First-principles data

Ta-W-Ni-Os compound Ta4WNi2Os (space group Pmma, no. 51) by DFT (PBE) → unit cell volume 248.8 Å³, number of formula units Z 2, volume per atom 15.55 Å³
LaPd2Al3 (space group P6/mmm) by r2SCAN meta-GGA → unit cell volume (Z = 1) 111.5 Å³
Hf3Nb2N5 (space group C2/m) by DFT (PBEsol) → unit cell volume (20 atoms) 220.4 Å³
CrCo2 (space group I4/mmm) by MEAM (force field) → unit cell volume (Z = 2) 67.28 Å³
Cu2HfSSe2 (space group C2/m, no. 12) by HSE06 hybrid DFT → unit cell volume 494.5 Å³, number of formula units Z 4
rubidium cerium gold selenide RbCeAuSe3 (space group Cmcm, no. 63) by r2SCAN+rVV10 → unit cell volume (24 atoms) 677.0 Å³
Cd4SeTe3 (space group Cmmm) by HSE06 hybrid DFT → unit cell volume 428.5 Å³, number of formula units Z 2
Hf-Ir-Cu-In compound HfIrCuIn (space group F-43m, no. 216) by WC → unit cell volume 264.2 Å³, number of atoms in the cell 16
La-In compound LaIn3 (space group Pm-3m, no. 221) by DFT (PBE) → unit cell volume (4 atoms) 110.1 Å³, volume per atom 27.53 Å³
Cd5S2SeTe2 (space group R3m, no. 160) by r2SCAN meta-GGA → unit cell volume (hexagonal axes) 894.4 Å³, number of atoms in the cell 30, volume per atom 29.81 Å³
Ca-La-Ir-Cu compound CaLaIrCu (space group Amm2, no. 38) by DFT (PBEsol) → unit cell volume 181.6 Å³, number of formula units Z 2
barium indium chromium nitride Ba2InCrN4 (space group C2/m, no. 12) by r2SCAN meta-GGA → unit cell volume (Z = 4) 577.9 Å³